{"compound": "thorium disulfide (ThS2)", "space_group": "P4/nmm", "method": "GGA-PBEsol", "conventional cell volume [Å³]": 132.2, "number of formula units Z": 2}
{"compound": "germanium (Ge)", "method": "PBEsol+SOC", "unit cell volume [Å³]": 185.4, "number of atoms in the cell": 8}
{"compound": "Al2TeSe", "space_group": "R3m", "method": "PBE+D3(BJ)", "volume of the unit cell (hexagonal axes) [Å³]": 329.3, "number of formula units Z": 3}
{"compound": "AlInP2", "space_group": "P3m1", "method": "GGA-PBEsol", "unit cell volume [Å³]": 91.23, "number of formula units Z": 1, "volume per atom [Å³]": 22.81}
{"compound": "Sn4Pd4TiZr3", "space_group": "P-43m", "method": "MACE-MPA-0 (machine-learned potential)", "unit cell volume [Å³]": 255.4, "number of atoms in the cell": 12}
{"compound": "ZnSc2LuN", "space_group": "P4/mmm", "method": "GGA-PBEsol", "conventional cell volume (5 atoms) [Å³]": 87.17}
{"compound": "TiRh2Sn", "space_group": "Immm", "method": "r2SCAN meta-GGA", "volume of the conventional unit cell (Z = 2) [Å³]": 124.1}
{"compound": "AuRh2La2", "space_group": "P4/mbm", "method": "SevenNet-l3i5 (machine-learned potential)", "unit cell volume (Z = 2) [Å³]": 228.0}
{"compound": "ordered Ge0.75Si0.25", "space_group": "Pmma", "method": "BLYP", "conventional cell volume (8 atoms) [Å³]": 195.8}
{"compound": "Ga2SrSi2", "space_group": "P-3m1", "method": "PET-OMat-S (machine-learned potential)", "conventional cell volume (5 atoms) [Å³]": 115.7}
{"compound": "Ba2MnO3", "space_group": "Immm", "method": "HSEsol", "cell volume V (Z = 2) [Å³]": 197.9}
{"compound": "SnCuRh2", "space_group": "I4/mmm", "method": "PET-OMat-S (machine-learned potential)", "unit-cell volume [Å³]": 119.8, "number of atoms in the cell": 8, "volume per atom [Å³]": 14.98}
{"compound": "Co2Mn", "space_group": "Fd-3m", "method": "r2SCAN meta-GGA", "cell volume V (24 atoms) [Å³]": 294.2}
{"compound": "hafnium diselenide (HfSe2)", "space_group": "Pbca", "method": "r2SCAN meta-GGA", "cell volume V [Å³]": 545.2, "number of atoms in the cell": 24, "volume per atom [Å³]": 22.72}
{"compound": "Al4NiYSi2", "space_group": "R-3m", "method": "GGA-PBE", "volume of the unit cell (hexagonal axes, 24 atoms) [Å³]": 439.2}
{"compound": "SnMg4Se2Te3", "space_group": "R3m", "method": "r2SCAN meta-GGA", "cell volume (hexagonal axes) [Å³]": 756.7, "number of atoms in the cell": 30}